Computed values

LiBiO2 (space group P4/nmm, no. 129); MACE-MPA-0+D3(BJ) (machine-learned potential); volume of the unit cell 111.2 Å³; number of atoms in the cell 8
Bi2SnTe5 (space group C2, no. 5); r2SCAN+rVV10; volume of the unit cell 5446 Å³; number of atoms in the cell 160; volume per atom 34.04 Å³
SrYAu2Ga2 (space group P-3m1); DFT-PBEsol; volume of the unit cell (6 atoms) 133.4 Å³
In (space group P6/mmm); DFT-PBEsol; volume of the unit cell 26.30 Å³; number of atoms in the cell 1; volume per atom 26.30 Å³
BaCdSiO4 (space group Ama2); DFT-r2SCAN; volume of the unit cell (28 atoms) 439.3 Å³
In3AlPAs3 (space group R3m, no. 160); DFT-PBEsol; volume of the unit cell (hexagonal axes) 625.7 Å³; number of formula units Z 3; volume per atom 26.07 Å³
WPt2Ni (space group I4/mmm, no. 139); DFT-PBEsol; volume of the unit cell (Z = 2) 111.1 Å³
Bi4SSeTe4 (space group C2/m); PET-MAD-S 1.6+D3(BJ) (machine-learned potential); volume of the unit cell 639.1 Å³; number of atoms in the cell 20; volume per atom 31.95 Å³
CeAsSe (space group P4/nmm, no. 129); DFT-r2SCAN; volume of the unit cell 144.8 Å³; number of atoms in the cell 6
C7HClKNO4 (space group P21/c, no. 14); r2SCAN+rVV10; volume of the unit cell 786.0 Å³; number of formula units Z 4; volume per atom 13.10 Å³
Y3Ga3Al2O12 (space group Ia-3d, no. 230); DFT-r2SCAN; volume of the unit cell (160 atoms) 1797 Å³
CdZnSi2O6 (space group R3, no. 146); DFT-PBEsol; volume of the unit cell (hexagonal axes, 30 atoms) 293.0 Å³; volume per atom 9.768 Å³
KNaS (space group P4/nmm, no. 129); DFT-r2SCAN; volume of the unit cell 167.8 Å³; number of atoms in the cell 6
LaNiF6 (space group P-1, no. 2); r2SCAN+U; volume of the unit cell (8 atoms) 93.20 Å³
AlSBr (space group Pnma, no. 62); r2SCAN+rVV10; volume of the unit cell 305.0 Å³; number of formula units Z 4; volume per atom 25.42 Å³
Ta5Nb3 (space group P4/mmm, no. 123); SevenNet-l3i5 (machine-learned potential); volume of the unit cell (8 atoms) 146.5 Å³
Sn2InTaO6 (space group P4/mmm, no. 123); SevenNet-l3i5 (machine-learned potential); volume of the unit cell 140.7 Å³; number of formula units Z 1
Ca2Ga2Sb (space group R-3m, no. 166); DFT-r2SCAN; volume of the unit cell (hexagonal axes) 387.1 Å³; number of atoms in the cell 15
BaSr2(PO4)2 (space group R3m); DFT-HSE06; volume of the unit cell (hexagonal axes) 532.7 Å³; number of formula units Z 3
Y4AgAl3 (space group Pmm2, no. 25); DFT-PBEsol; volume of the unit cell (8 atoms) 190.3 Å³
NiFe (space group Pmma, no. 51); DFT-PBEsol; volume of the unit cell 43.50 Å³; number of formula units Z 2
Sb4AsPS4 (space group Cm, no. 8); rVV10; volume of the unit cell (20 atoms) 503.4 Å³
LaCu2Ni3 (space group P6/mmm, no. 191); DFT-HSE06; volume of the unit cell 87.91 Å³; number of atoms in the cell 6
TiCo (space group Cmcm); SevenNet-0 (machine-learned potential); volume of the unit cell 214.2 Å³; number of atoms in the cell 16; volume per atom 13.39 Å³